Simulation summary

Compound; Space group; Theory; Remark; Formation energy [eV/atom]; observed
SrPd2AsP; I4/mmm; r2SCAN; -; -0.9; -
Mo₃Se₂Te₄; P-6m2, no. 187; rVV10; -; -0.3; -
LaPtBN; P4/nmm; rMS-RPBEl; doubtful: it includes the strain energy of another functional's geometry; -1.1; -
MnPdO₄ (manganese palladium oxide); P2₁2₁2, no. 18; r2SCAN+U; -; -1.2; -
rubidium neodymium tetraphosphate; C2/c, no. 15; r2SCAN; -; -2.7; -
ordered SrPd₂Ga₁.₅Al₀.₅; P-4m2, no. 115; r2SCAN; -; -0.8; -
C₇H₄Cu₂N₆; P2₁2₁2₁, no. 19; r2SCAN+rVV10; -; 0.2; -
Ti2PtNiAl2; P-6m2; LAK; doubtful: it includes the strain energy of another functional's geometry; -0.7; -
TaWNbC₃ (tantalum tungsten niobium carbide); P3m1, no. 156; WC; doubtful: it includes the strain energy of another functional's geometry; -0.4; -
Ga2Al2B3As7; I-4m2; AM05; doubtful: it includes the strain energy of another functional's geometry; 0.0; -
NaHSe; P21/m; r2SCAN; -; -0.7; NaHSe (II, R-3m): formation enthalpy = -116.3 kJ/mol, or -0.4018 eV/atom
AmMoN₃ (americium molybdenum nitride); C2/c, no. 15; r2SCAN; -; -0.9; -